First-principles data

Task: estimate the PET-MAD-S 1.6 (machine-learned potential) result for RaSrCdSb2 (Cmc2_1).
Answer: cell volume (20 atoms) 737.1 Å³ and volume per atom 36.86 Å³

Q: What does r2SCAN+SOC give for Mo5RhAl2 (P-4m2)?
A: The cell volume is 120.0 Å³ and the number of formula units Z is 1.

Q: What does PET-MAD-S 1.6 (machine-learned potential) give for SrC2N2Se2 (C2/c)?
A: The cell volume (Z = 4) is 581.4 Å³.

Q: What does DFT-PBEsol give for InB3AsPSb2 (P1)?
A: The cell volume is 144.6 Å³ and the number of atoms in the cell is 8.

Q: What does r2SCAN+rVV10 give for K4Ra2SnAs4 (P6_3cm)?
A: The cell volume (Z = 6) is 2371 Å³.

Task: estimate the r2SCAN+U result for Fe3VO6 (Pna21).
Answer: cell volume 427.2 Å³, number of atoms in the cell 40 and volume per atom 10.68 Å³

Task: estimate the r2SCAN+rVV10 result for Na2PdF5 (P21/c).
Answer: cell volume 419.5 Å³ and number of atoms in the cell 32

Q: What does DFT (LDA) give for CsCu7Sn8 (P-3m1)?
A: The cell volume is 329.6 Å³ and the number of atoms in the cell is 16.

Q: What does r2SCAN+rVV10 give for NdScO3 (Pnma)?
A: The cell volume is 257.2 Å³, the number of formula units Z is 4 and the volume per atom is 12.86 Å³.

Task: estimate the PET-MAD-S 1.6 (machine-learned potential) result for Fe6AlGaSi4 (I4/mmm).
Answer: cell volume 254.1 Å³, number of formula units Z 2 and volume per atom 10.59 Å³

Q: What does r2SCAN+D3(BJ) give for C18H12ClN3O3 (P-1) (remark: doubtful: the cell isn't fully relaxed)?
A: The cell volume is 732.6 Å³, the number of formula units Z is 2 and the volume per atom is 9.900 Å³.

Task: estimate the r2SCAN+rVV10 result for ordered Hg0.25Cd0.75Te (P-43m).
Answer: cell volume (8 atoms) 277.0 Å³

Q: What does DFT (r2SCAN) give for EuMoO4 (I41/a)?
A: The cell volume is 332.9 Å³ and the number of formula units Z is 4.

Q: What does MACE-MPA-0 (machine-learned potential) give for LaY2LuO6 (Cm)?
A: The cell volume (Z = 2) is 292.2 Å³.

Q: What does B3LYP give for Lu2Ge2O7 (P4_12_12)?
A: The cell volume is 570.7 Å³ and the number of atoms in the cell is 44.

Task: estimate the DFT-PBEsol result for Sn2GeSi5 (Cmm2).
Answer: cell volume 376.8 Å³, number of formula units Z 2 and volume per atom 23.55 Å³

Task: estimate the DFT (r2SCAN) result for ordered MgSe0.5Te0.5 (R3m).
Answer: cell volume (hexagonal axes) 358.6 Å³ and number of atoms in the cell 12

Q: What does rev-vdW-DF2 give for Hf2ZnGa3 (R-3m)?
A: The cell volume (hexagonal axes) is 296.2 Å³, the number of atoms in the cell is 18 and the volume per atom is 16.45 Å³.

Task: estimate the OFR2 result for CeAg2In Heusler compound (remark: doubtful).
Answer: cell volume 349.4 Å³ and number of atoms in the cell 16

Task: estimate the hybrid DFT (HSE06) result for Li2PdH4 (I4/mmm).
Answer: cell volume 130.9 Å³ and number of atoms in the cell 14

Q: What does DFT (r2SCAN) give for Hf2ZrCN2 (P3m1)?
A: The cell volume is 72.60 Å³, the number of formula units Z is 1 and the volume per atom is 12.10 Å³.

Q: What does DFT-PBEsol give for CaLa4Au5 (P4/mmm)?
A: The cell volume is 252.4 Å³, the number of atoms in the cell is 10 and the volume per atom is 25.24 Å³.

Task: estimate the r2SCAN+rVV10 result for CuPt3O4 (Cmmm).
Answer: cell volume (16 atoms) 195.8 Å³

Q: What does hybrid DFT (HSE06) give for BaCd(SO4)2 (C2/c)?
A: The cell volume (Z = 4) is 743.0 Å³.